1. CoCu (#221): AM05 (remark: another spin order may be lower) net magnetic moment per f.u. 1.45 μ_B
2. potassium hexafluoroplumbate (#164): r2SCAN0 net magnetic moment per f.u. 0.00 μ_B
3. Y3Au7Si4 (#12): r2SCAN meta-GGA net magnetic moment per f.u. 0.00 μ_B
4. Rb2CrBr4 (#123): r2SCAN+rVV10 net magnetic moment per f.u. 0.00 μ_B
5. YIrCoO6 (#149): DFT-LDA (remark: not the ground state) net magnetic moment per f.u. 2.52 μ_B
6. Hg3BeTe4 (I-42m): HSE06+D3 net magnetic moment per f.u. 0.00 μ_B
7. ThRuBi (#216): r2SCAN+rVV10 net magnetic moment per f.u. 0.74 μ_B
8. Sr2GeS4 (#11): r2SCAN meta-GGA net magnetic moment per f.u. 0.00 μ_B
9. PaTa2B3O12 (#70): r2SCAN meta-GGA net magnetic moment per f.u. 0.00 μ_B
10. chalcopyrite BeSiAs2 (#122): r2SCAN meta-GGA net magnetic moment per f.u. 0.00 μ_B
11. HfZr3O (#221): r2SCAN+rVV10 net magnetic moment per f.u. 0.00 μ_B
12. CaPdGe (Imm2): r2SCAN meta-GGA net magnetic moment per f.u. 0.00 μ_B
13. β-bismuth oxide: r2SCAN meta-GGA net magnetic moment per f.u. 0.00 μ_B
14. Ta5Mn4Co (#123): OFR2 (remark: other calculations of this phase find no net moment) net magnetic moment per f.u. 1.64 μ_B
15. tetragonal molybdenum dioxide: DFT (PBEsol) net magnetic moment per f.u. 1.86 μ_B
16. Gd8AgGa7O24 (P21/c): r2SCAN meta-GGA (remark: the magnetic order is undecided) net magnetic moment per f.u. 0.00 μ_B
17. K6NaGeVO8 (#4): HSE06 hybrid DFT net magnetic moment per f.u. 0.00 μ_B
18. CsFe(OH)F3 (#62): r2SCAN meta-GGA net magnetic moment per f.u. 0.00 μ_B
19. FeCo4 (I4/m): HISS (remark: doubtful: it relaxed to a cell whose proportions differ from the given one's by over 8%) net magnetic moment per f.u. 11.47 μ_B
20. Ti2TaVN6 (#12): r2SCAN meta-GGA net magnetic moment per f.u. 0.00 μ_B
21. Pt4Pd6LiNi (#139): DFT (PBEsol) (remark: another spin order may be lower) net magnetic moment per f.u. 1.77 μ_B
22. Na3UN3 (#221): DFT (PBE) net magnetic moment per f.u. 0.00 μ_B
23. AlTiN2 (#166): r2SCAN meta-GGA net magnetic moment per f.u. 0.00 μ_B
24. V2WMo6Zn (#166): DFT (PBE) net magnetic moment per f.u. 0.00 μ_B
25. SrBiO2Br (#107): optB86b-vdW net magnetic moment per f.u. 0.00 μ_B
26. MoPd3Cu2H (#25): r2SCAN meta-GGA net magnetic moment per f.u. 0.00 μ_B
27. TiNiP (#62): r2SCAN meta-GGA net magnetic moment per f.u. 0.00 μ_B
28. Sc3ZrCu2 (#99): r2SCAN meta-GGA net magnetic moment per f.u. 1.48 μ_B
29. Gd4NCl5 (#12): r2SCAN meta-GGA net magnetic moment per f.u. 0.00 μ_B
30. CaSnSiO5 (#15): r2SCAN meta-GGA net magnetic moment per f.u. 0.00 μ_B
31. HfCr4Zn3 (#123): r2SCAN meta-GGA (remark: not the ground state) net magnetic moment per f.u. 13.11 μ_B
32. mercury indium selenide (#7): r2SCAN+rVV10 net magnetic moment per f.u. 0.00 μ_B